Computed values

Q: What does PET-OMat-S (machine-learned potential) give for ordered SnSe₀.₂₅S₀.₇₅ (#221)?
A: The volume of the conventional unit cell (8 atoms) is 205.7 Å³.

Q: What does r²SCAN give for Rb₂ZrBr₆ (#225)?
A: The cell volume V is 1249 Å³ and the number of formula units Z is 4.

Q: What does GGA-PBEsol give for SrCa₃Zn₆Ga₂ (#160)?
A: The unit-cell volume (hexagonal axes) is 712.4 Å³ and the number of formula units Z is 3.

Task: estimate the r²SCAN result for beryllium dihydroxide (Be(OH)₂) (#92).
Answer: unit cell volume 134.6 Å³ and number of formula units Z 4

Q: What does PET-OMat-S (machine-learned potential) give for PtCuAl₂ (#139) (remark: doubtful: it relaxed to a cell whose proportions differ from the given one's by over 8%)?
A: The unit cell volume (Z = 2) is 111.9 Å³.

Task: estimate the r²SCAN result for TiGeRuO₆ (#20).
Answer: unit-cell volume 392.8 Å³ and number of formula units Z 4

Q: What does r²SCAN give for ZnAu₂SiS₄ (#31)?
A: The unit-cell volume is 338.2 Å³ and the number of formula units Z is 2.

Q: What does CHGNet 0.3.0+D3(BJ) (machine-learned potential) give for tin(IV) oxide (SnO₂) (#154)?
A: The unit cell volume (Z = 3) is 121.3 Å³ and the volume per atom is 13.48 Å³.